compound, symmetry, theory, result
rhombohedral Zn2CoF6, No. 146, r2SCAN+U, field gradient Vzz (Co) 9.37 ×10²¹ V/m²; field gradient's asymmetry (Co) 0.00; quadrupole coupling size (Co) 95.2 MHz; highest NQR line (Co) 20.4 MHz
monoclinic ZrP5, No. 11, r²SCAN, field gradient Vzz (Zr) 5.48 ×10²¹ V/m²; field gradient's asymmetry (Zr) 0.31; quadrupole coupling size (Zr) 23.3 MHz; highest NQR line (Zr) 6.86 MHz
monoclinic Fr2MoO2S2, No. 15, r2SCAN+rVV10, field gradient Vzz (Fr) 7.24 ×10²¹ V/m²; field gradient's asymmetry (Fr) 0.59; field gradient Vzz (Mo) 3.28 ×10²¹ V/m²; field gradient's asymmetry (Mo) 0.99; quadrupole coupling size (Mo) 1.74 MHz; highest NQR line (Mo) 0.462 MHz
monoclinic C13H11N, No. 4, r2SCAN+rVV10, field gradient Vzz (N) -8.99 ×10²¹ V/m²; field gradient's asymmetry (N) 0.11; quadrupole coupling size (N) 4.44 MHz; highest NQR line (N) 3.46 MHz
hexagonal ZrH2Cl3, No. 194, r2SCAN+rVV10, field gradient Vzz (Zr) -13.3 ×10²¹ V/m²; field gradient's asymmetry (Zr) 0.00; quadrupole coupling size (Zr) 56.6 MHz; highest NQR line (Zr) 17.0 MHz; field gradient Vzz (H) 3.24 ×10²¹ V/m²; field gradient's asymmetry (H) 0.00
monoclinic LiCl2F8, No. 15, r2SCAN+rVV10, field gradient Vzz (Li) 0.09 ×10²¹ V/m²; field gradient's asymmetry (Li) 0.63; quadrupole coupling size (Li) 0.089 MHz; highest NQR line (Li) 0.047 MHz; field gradient Vzz (Cl) -60.8 ×10²¹ V/m²; field gradient's asymmetry (Cl) 0.02
hexagonal Mg3Rh3CuZn2, No. 189, r²SCAN, field gradient Vzz (Mg) 0.60 ×10²¹ V/m²; field gradient's asymmetry (Mg) 0.88; quadrupole coupling size (Mg) 2.88 MHz; highest NQR line (Mg) 0.776 MHz; field gradient Vzz (Rh) -10.2 ×10²¹ V/m²; field gradient's asymmetry (Rh) 0.03
tetragonal NbCuGeSi, No. 129, r²SCAN, field gradient Vzz (Nb) -1.89 ×10²¹ V/m²; field gradient's asymmetry (Nb) 0.00; quadrupole coupling size (Nb) 14.6 MHz; highest NQR line (Nb) 2.44 MHz; field gradient Vzz (Cu) 1.45 ×10²¹ V/m²; field gradient's asymmetry (Cu) 0.00
CaMgAg4Ga2, R-3m, r²SCAN, field gradient Vzz (Ca) -0.47 ×10²¹ V/m²; field gradient's asymmetry (Ca) 0.00; quadrupole coupling size (Ca) 0.460 MHz; highest NQR line (Ca) 0.098 MHz; field gradient Vzz (Mg) 0.04 ×10²¹ V/m²; field gradient Vzz (Ga) 4.11 ×10²¹ V/m²
orthorhombic CuHfSn2S5, No. 36, r²SCAN, field gradient Vzz (Cu) -2.21 ×10²¹ V/m²; field gradient's asymmetry (Cu) 0.47; quadrupole coupling size (Cu) 11.7 MHz; highest NQR line (Cu) 6.08 MHz; field gradient Vzz (Hf) 4.29 ×10²¹ V/m²; field gradient's asymmetry (Hf) 0.12
orthorhombic Ru6Al5As, No. 71, r²SCAN, field gradient Vzz (As) -1.45 ×10²¹ V/m²; field gradient's asymmetry (As) 0.06; quadrupole coupling size (As) 10.9 MHz; highest NQR line (As) 5.44 MHz
monoclinic Ba2ScPuS6, No. 14, r2SCAN+rVV10, field gradient Vzz (Ba) -3.99 ×10²¹ V/m²; field gradient's asymmetry (Ba) 0.90; quadrupole coupling size (Ba) 22.8 MHz; highest NQR line (Ba) 12.8 MHz; field gradient Vzz (Sc) 0.35 ×10²¹ V/m²; field gradient's asymmetry (Sc) 0.17
rhombohedral YPd4ZnAl2, No. 166, r²SCAN, field gradient Vzz (Y) -3.38 ×10²¹ V/m²; field gradient's asymmetry (Y) 0.00; field gradient Vzz (Zn) -0.16 ×10²¹ V/m²; field gradient's asymmetry (Zn) 0.00; quadrupole coupling size (Zn) 0.463 MHz; highest NQR line (Zn) 0.139 MHz
MgHg(SO4)2, C2/m, r²SCAN, field gradient Vzz (Mg) -0.77 ×10²¹ V/m²; field gradient's asymmetry (Mg) 0.48; quadrupole coupling size (Mg) 3.70 MHz; highest NQR line (Mg) 1.06 MHz; field gradient Vzz (S) 1.77 ×10²¹ V/m²
Y5MgAu4, P4/mmm, r²SCAN, field gradient Vzz (Mg) 0.32 ×10²¹ V/m²; field gradient's asymmetry (Mg) 0.00; quadrupole coupling size (Mg) 1.55 MHz; highest NQR line (Mg) 0.465 MHz
η-AuSn4, Ccce, r²SCAN, field gradient Vzz (Sn) 4.40 ×10²¹ V/m²; field gradient's asymmetry (Sn) 0.78
hexagonal YNi2Al3, No. 191, r²SCAN, field gradient Vzz (Al) -2.01 ×10²¹ V/m²; field gradient's asymmetry (Al) 0.84; quadrupole coupling size (Al) 7.12 MHz; highest NQR line (Al) 1.94 MHz
triclinic CuCd2(PO4)2, No. 2, r2SCAN+U, field gradient Vzz (Cu) -10.4 ×10²¹ V/m²; field gradient's asymmetry (Cu) 0.09; quadrupole coupling size (Cu) 55.1 MHz; highest NQR line (Cu) 27.6 MHz; field gradient Vzz (Cd) 6.51 ×10²¹ V/m²; field gradient's asymmetry (Cd) 0.85
Sr2CaO3, P-3m1, r²SCAN, field gradient Vzz (Sr) -2.22 ×10²¹ V/m²; field gradient's asymmetry (Sr) 0.00; quadrupole coupling size (Sr) 16.4 MHz; highest NQR line (Sr) 2.73 MHz; field gradient Vzz (Ca) 1.42 ×10²¹ V/m²; field gradient's asymmetry (Ca) 0.00
tetragonal La2Rh3PdGa4, No. 115, r²SCAN, field gradient Vzz (La) 1.83 ×10²¹ V/m²; field gradient's asymmetry (La) 0.34; quadrupole coupling size (La) 9.12 MHz; highest NQR line (La) 1.93 MHz; field gradient Vzz (Pd) 7.66 ×10²¹ V/m²; field gradient's asymmetry (Pd) 0.00
orthorhombic Y2ThSi4, No. 71, r²SCAN, field gradient Vzz (Y) 0.23 ×10²¹ V/m²; field gradient's asymmetry (Y) 0.60; field gradient Vzz (Th) 9.72 ×10²¹ V/m²; field gradient's asymmetry (Th) 0.95; quadrupole coupling size (Th) 731 MHz; highest NQR line (Th) 195 MHz
Gd2MgO2Se2, P42/nmc, r²SCAN, field gradient Vzz (Gd) 13.8 ×10²¹ V/m²; field gradient's asymmetry (Gd) 0.04; quadrupole coupling size (Gd) 425 MHz; highest NQR line (Gd) 212 MHz; field gradient Vzz (Mg) -0.65 ×10²¹ V/m²; field gradient's asymmetry (Mg) 0.00
tetragonal WFeRh2, No. 139, r²SCAN, field gradient Vzz (W) -0.45 ×10²¹ V/m²; field gradient's asymmetry (W) 0.00; field gradient Vzz (Fe) 3.09 ×10²¹ V/m²; field gradient's asymmetry (Fe) 0.00; field gradient Vzz (Rh) 1.53 ×10²¹ V/m²; field gradient's asymmetry (Rh) 0.00
tetragonal BaMgPt2In, No. 119, r²SCAN, field gradient Vzz (Ba) 9.16 ×10²¹ V/m²; field gradient's asymmetry (Ba) 0.00; quadrupole coupling size (Ba) 52.3 MHz; highest NQR line (Ba) 26.1 MHz; field gradient Vzz (Mg) 0.50 ×10²¹ V/m²; field gradient's asymmetry (Mg) 0.00
cubic Ra2CaSeO6, No. 225, r²SCAN, field gradient Vzz (Ra) 0.00 ×10²¹ V/m²; field gradient Vzz (Ca) 0.00 ×10²¹ V/m²; field gradient Vzz (Se) 0.00 ×10²¹ V/m²; field gradient Vzz (O) 15.1 ×10²¹ V/m²; field gradient's asymmetry (O) 0.00; quadrupole coupling size (O) 9.37 MHz
Ga2MoO6, P42/mnm, r²SCAN, field gradient Vzz (Ga) -0.40 ×10²¹ V/m²; field gradient's asymmetry (Ga) 0.80; quadrupole coupling size (Ga) 1.66 MHz; highest NQR line (Ga) 0.913 MHz; field gradient Vzz (Mo) 3.35 ×10²¹ V/m²; field gradient's asymmetry (Mo) 0.94
monoclinic Zr2ZnGe2, No. 12, r²SCAN, field gradient Vzz (Zn) 2.60 ×10²¹ V/m²; field gradient's asymmetry (Zn) 0.30; quadrupole coupling size (Zn) 7.67 MHz; highest NQR line (Zn) 2.26 MHz
orthorhombic Au3Ga2Sn, No. 51, r²SCAN, field gradient Vzz (Sn) 8.05 ×10²¹ V/m²; field gradient's asymmetry (Sn) 0.24
cubic Ba2SrIrO6, No. 225, r²SCAN, field gradient Vzz (Ba) 0.38 ×10²¹ V/m²; field gradient's asymmetry (Ba) 0.01; quadrupole coupling size (Ba) 2.17 MHz; highest NQR line (Ba) 1.08 MHz; field gradient Vzz (Sr) -0.21 ×10²¹ V/m²; field gradient's asymmetry (Sr) 0.02
monoclinic K2Ag2TeSe4, No. 12, r2SCAN+rVV10, field gradient Vzz (K) -0.76 ×10²¹ V/m²; field gradient's asymmetry (K) 0.49; quadrupole coupling size (K) 1.11 MHz; highest NQR line (K) 0.580 MHz; field gradient Vzz (Ag) -1.67 ×10²¹ V/m²; field gradient's asymmetry (Ag) 0.24
Sc2ZrNi3, Cmmm, r²SCAN, field gradient Vzz (Sc) 0.35 ×10²¹ V/m²; field gradient's asymmetry (Sc) 0.91; quadrupole coupling size (Sc) 1.85 MHz; highest NQR line (Sc) 0.361 MHz; field gradient Vzz (Zr) 1.10 ×10²¹ V/m²; field gradient's asymmetry (Zr) 0.32
tetragonal VNi4Pt4, No. 139, r²SCAN, field gradient Vzz (V) 1.77 ×10²¹ V/m²; field gradient's asymmetry (V) 0.00; quadrupole coupling size (V) 2.22 MHz; highest NQR line (V) 0.476 MHz; field gradient Vzz (Ni) -0.65 ×10²¹ V/m²; field gradient's asymmetry (Ni) 0.82